rev-vdW-DF2 run on WPtS2Se2 (Cm) finished: cell volume V = 240.3 Å³, number of atoms in the cell = 12
PET-OMat-S (machine-learned potential) run on Zr₆HfN₇ (#166) finished: unit cell volume (hexagonal axes) = 506.8 Å³, number of atoms in the cell = 42
PBEsol run on Fe₂BiAlO₆ (#146) finished: unit cell volume (hexagonal axes) = 324.3 Å³, number of atoms in the cell = 30
LDA run on ZnTi₃C (#194) finished: cell volume V (Z = 2) = 132.5 Å³